Calculated properties

Within r²SCAN+rVV10, TlAgTcBr$_{6}$ in P312 is found to have a cell volume V of 287.1 Å³ and a number of atoms in the cell of 9.

KLaSSe in R3m was studied in DFT-r2SCAN, where its unit-cell volume (hexagonal axes, 12 atoms) equals 369.2 Å³ and its volume per atom equals 30.77 Å³.

Be$_{4}$FePb in F$\bar{4}$3m was studied in AM05, where its unit cell volume (Z = 4) equals 253.8 Å³.

BaRu$_{2}$P$_{2}$ in I4/mmm was studied in DFT-PBEsol, where its unit cell volume equals 192.5 Å³ and its number of formula units Z equals 2.

Na$_{4}$HCl$_{2}$Br in P2/m was studied in DFT-PBEsol, where its volume of the conventional unit cell equals 173.5 Å³, its number of atoms in the cell equals 8 and its volume per atom equals 21.68 Å³.

Within HSE12, Fe$_{3}$Rh in Pm$\bar{3}$m (remark: not the ground state) is found to have a cell volume V (Z = 1) of 53.61 Å³ and a volume per atom of 13.40 Å³.

Within DFT-r2SCAN, Li$_{4}$Pu$_{3}$AsS$_{8}$ in R$\bar{3}$m is found to have a cell volume (hexagonal axes, 48 atoms) of 990.2 Å³.

Within DFT-r2SCAN, KHo(CO$_{3}$)$_{2}$ in C2/c is found to have a volume of the conventional unit cell (Z = 4) of 513.2 Å³.

Mg$_{3}$HgS$_{2}$Cl$_{4}$ in C2/m was studied in DFT-r2SCAN, where its cell volume (20 atoms) equals 512.2 Å³.

TiPd$_{2}$Cd in P4/mmm was studied in DFT-PBEsol, where its unit cell volume (4 atoms) equals 64.42 Å³.

Within r²SCAN+rVV10, Sn$_{3}$Sb$_{2}$As in I4/mmm is found to have a volume of the unit cell (Z = 2) of 322.2 Å³ and a volume per atom of 26.85 Å³.

TiAuAl2 in P4/mmm was studied in DFT-r2SCAN, where its unit-cell volume (4 atoms) equals 62.84 Å³.

In2Hf3O9 in C2 was studied in r²SCAN+U, where its unit cell volume equals 333.8 Å³ and its number of atoms in the cell equals 28.

Within DFT-HSE06, Nb$_{4}$W$_{2}$SiGe$_{3}$ in Amm2 is found to have a cell volume of 315.7 Å³ and a number of formula units Z of 2.

Bi$_{2}$RuCoO$_{6}$ in C2/m was studied in MACE-MPA-0 (machine-learned potential), where its volume of the conventional unit cell equals 260.1 Å³ and its number of formula units Z equals 2.

Within rVV10, A15 Nb$_{3}$Pb is found to have a unit cell volume (Z = 2) of 158.1 Å³.

TaPd5 in P2/m was studied in DFT-HSE06, where its cell volume equals 90.83 Å³ and its number of atoms in the cell equals 6.

Within DFT-PBEsol, WMo5 in P4/mmm is found to have a unit cell volume (6 atoms) of 92.49 Å³ and a volume per atom of 15.41 Å³.

HgF in F-43m was studied in rev-vdW-DF2, where its cell volume equals 177.4 Å³, its number of atoms in the cell equals 8 and its volume per atom equals 22.17 Å³.

TmPt$_{9}$Bi$_{2}$ in P$\bar{3}$m1 was studied in DFT-r2SCAN, where its conventional cell volume equals 208.2 Å³, its number of atoms in the cell equals 12 and its volume per atom equals 17.35 Å³.

Within HSEsol, Cd$_{6}$ZnSe$_{3}$Te$_{4}$ in R3m is found to have a volume of the unit cell (hexagonal axes, 42 atoms) of 1278 Å³.

Within SCC-DFTB (tight binding), 4H hexagonal Ag is found to have a unit-cell volume (4 atoms) of 77.12 Å³.

Within r²SCAN+D3(BJ)-ATM, Mg2CdZnSe2S2 in C2 is found to have a conventional cell volume of 381.5 Å³, a number of atoms in the cell of 16 and a volume per atom of 23.84 Å³.

L21 TmAg2In was studied in MACE-MPA-0 (machine-learned potential), where its unit cell volume (16 atoms) equals 335.5 Å³.